DFT results

r2SCAN+rVV10 and r2SCAN gives ordered CdTe0.25Se0.75 (P-43m, No. 215) a peak center of the strongest Raman line of 139 1/cm, a % of total integrated Raman intensity in the dominant peak of 80, a scattering efficiency per unit path length and solid angle of the strongest Raman peak of 530 ×10⁻⁹ per cm per sr, a total Raman efficiency S_tot of 670 ×10⁻⁹ per cm per sr and an orientationally averaged clamped-ion permittivity of 6.86.
r2SCAN shifted to the HSE06 gap gives AgCoS2 (P63/mmc, No. 194) a calculated excess of the optical onset over the energy gap of 1.04 eV, a threshold energy for direct absorption of 10 per micrometer of 2.43 eV, a direct absorption coefficient at 589 nm of 0.00 per μm and an ideal PCE at 0.5 μm absorber thickness (direct transitions only) of 7.7 %.
SCAN gives SrAuZnSi2 (I-4m2, No. 119) a formation energy from the elements of -0.51 eV per atom.
r²SCAN predicts that As migration by the interstitial mechanism in In2O3 (Ia-3) (bixbyite, charge +3) has a barrier to long-range migration in three dimensions of 1.62 eV.